First-principles data

| Compound | Symmetry | Method | Unit-cell volume (16 atoms) [Å³] |
|---|---|---|---|
| ordered Hg0.5Zn0.5S0.5Te0.25Se0.25 | Cm, monoclinic | r2SCAN | 408.7 |
| tetragonal AGS | - | LDA | 328.4 |